First-principles data

- famatinite-type InGa₃P₄ [I4̄2m, no. 121]: PET-OMat-S (machine-learned potential) unit cell volume 354.6 Å³, number of formula units Z 2
- nickel platinum boride Ni₂PtB₃ [C2/m, no. 12]: PET-OMat-S (machine-learned potential) unit cell volume 236.3 Å³, number of formula units Z 4
- calcium palladium arsenide Ca₃Pd₄As₄ [Immm, no. 71]: r2SCAN unit cell volume 442.6 Å³, number of formula units Z 2, volume per atom 20.12 Å³
- KMo₂AsTe [P6̄m2, no. 187]: r2SCAN+rVV10 unit cell volume (Z = 3) 434.4 Å³, volume per atom 28.96 Å³
- titanium rhenium silicide TiReSi [P6̄2m, no. 189]: SevenNet-0 (machine-learned potential) unit cell volume (Z = 3) 130.1 Å³
- Ti₂GeNiSi₂ [C2, no. 5]: r2SCAN unit cell volume 169.8 Å³, number of formula units Z 2, volume per atom 14.15 Å³
- C10H4Br2N4S4 [P21/c]: r2SCAN+rVV10 unit cell volume (Z = 2) 709.4 Å³
- Cs₂HgGeSe₄ [I4̄, no. 82]: SOGGA11 (remark: doubtful: it relaxed to a cell whose proportions differ from the given one's by over 8%) unit cell volume 685.3 Å³, number of formula units Z 2, volume per atom 42.83 Å³
- intermetallic PbSn [Pmna, no. 53]: HSE06 unit cell volume 307.1 Å³, number of atoms in the cell 8, volume per atom 38.39 Å³
- titanium technetium oxide Ti₂TcO₆ [P4₂/mnm, no. 136]: r2SCAN+U unit cell volume (18 atoms) 192.2 Å³, volume per atom 10.68 Å³
- titanium vanadium molybdenum carbide TiV₃Mo₂C₃ [P3m1, no. 156]: PBEsol unit cell volume (Z = 1) 103.0 Å³, volume per atom 11.45 Å³
- HfZrTi2Ni2Ru2 [P-4m2]: PBEsol unit cell volume 120.3 Å³, number of atoms in the cell 8
- intermetallic MnCoIn [I4mm, no. 107]: PBEsol unit cell volume (Z = 2) 86.90 Å³
- potassium bismuth scandium sulfide K₃Bi₂ScS₆ [C2/m, no. 12]: r2SCAN+rVV10 unit cell volume 610.6 Å³, number of atoms in the cell 24
- zinc beryllium telluride ZnBeTe₂ [I4̄2d, no. 122]: HSE06+D3 unit cell volume 386.7 Å³, number of atoms in the cell 16
- gadolinium zirconate [Amm2, no. 38]: r2SCAN unit cell volume (44 atoms) 583.9 Å³, volume per atom 13.27 Å³